DFT results

| compound | space group | system | functional | result |
|---|---|---|---|---|
| CsK2ScP2O8 | P-3m1 | uniaxially strained by +2.4% along [11-20] | PET-OMAD-S (machine-learned potential) | strain-induced change in total energy 3.476 meV atom⁻¹; σ (uniaxial, tension positive) 3.130 GPa |
| ordered Ta0.5Nb0.5O2 | I4_1 | - | DFT (r2SCAN) | bulk modulus B_0 242 GPa |
| Ag6AuF12 | P-1 | - | hybrid DFT (HSE06) | magnitude of the largest Ag magnetic moment within atomic spheres 0.54 μ_B; magnitude of the largest F magnetic moment within atomic spheres 0.11 μ_B |
| C2H5N3NaO4PS | P-1 | - | r2SCAN+rVV10 | Bader volume averaged over S sites 37.5 Å^3 |